Computed values

When As1 Cu1 Ga2 Te2 in I-4m2 is calculated with r2SCAN+rVV10 (remark: without LO-TO splitting), the top zone-centre optical mode is 252 cm^-1.
When Cu2 Ga1 Mg1 S4 in I-42m is calculated with r2SCAN meta-GGA, the Cu 3d contribution to N(EF) in states per eV per Cu atom is 1.12, the Ga 4s contribution to N(EF) in states per eV per Ga atom is 0.004, the Ga 4p contribution to N(EF) in states per eV per Ga atom is 0.034 and the S 3p contribution to N(EF) in states per eV per S atom is 0.63.
We ran r2SCAN meta-GGA on Ca1 S3 Zr1 in Pnma and found that its phonon contribution to the Helmholtz free energy (T = 50 K) is 39 meV atom⁻¹, its phonon contribution to the Helmholtz free energy (T = 100 K) is 36 meV atom⁻¹, its phonon contribution to the Helmholtz free energy (T = 200 K) is 22 meV atom⁻¹, its phonon contribution to the Helmholtz free energy (T = 298 K) is -2 meV atom⁻¹, its phonon contribution to the Helmholtz free energy (T = 600 K) is -119 meV atom⁻¹ and its phonon contribution to the Helmholtz free energy (T = 1000 K) is -332 meV atom⁻¹.
We ran r2SCAN meta-GGA on Al3 Ca1 Ge2 Mg2 Pt1 in Amm2 and found that its elastic shear modulus is 53.5 GPa, its tensile modulus is 132 GPa, its lateral contraction ratio ν is 0.24, its mass density is 5.13 g/cc, its inverse volume compressibility is 83.5 GPa and its universal anisotropy index A^U is 0.15.